Within r2SCAN, Y$_2$AgAu$_3$Al$_4$ (P$\bar{4}$m2, #115) is found to have an rms Fermi velocity of 0.72 ×10⁶ m/s, a logarithmic moment ω$_{ln}$ of the Eliashberg function of 13 meV, an Allen–Dynes root-mean-square phonon frequency ω$_2$ of 19 meV, an electron-phonon coupling constant λ times mean square phonon energy of 140 meV², a λ-weighted median phonon energy of 12 meV and a maximum phonon energy of 43 meV.
BiPdSe (P2$_1$3, #198) was studied in r2SCAN, where its rms Fermi velocity equals 0.38 ×10⁶ m/s, its logarithmic moment ω$_{ln}$ of the Eliashberg function equals 12 meV, its Allen–Dynes root-mean-square phonon frequency ω$_2$ equals 15 meV, its electron-phonon coupling constant λ times mean square phonon energy equals 86 meV², its λ-weighted median phonon energy equals 14 meV and its maximum phonon energy equals 21 meV.